Nb5Ta (space group P-62m) by r2SCAN meta-GGA => conventional cell volume 111.3 Å³, number of formula units Z 1
TaWN2 (space group Imm2) by PET-MAD-S 1.6 (machine-learned potential) => conventional cell volume 83.52 Å³, number of formula units Z 2
YTcSi (space group P4/nmm) by r2SCAN meta-GGA => conventional cell volume 115.1 Å³, number of formula units Z 2, volume per atom 19.18 Å³
MgZnNiPtS4 (space group Pm) by r²SCAN+rVV10 => conventional cell volume (80 atoms) 1394 Å³